DFT results

Compound  Symmetry  System  Method  Lowest optical phonon at the zone centre (negative if imaginary) [cm⁻¹]
MnIrCoPb  F$\bar{4}$3m  external pressure of 12 GPa  HISS  161.3
Ba$_2$Cd$_3$Ge  R$\bar{3}$m  -  DFT (r2SCAN)  39.92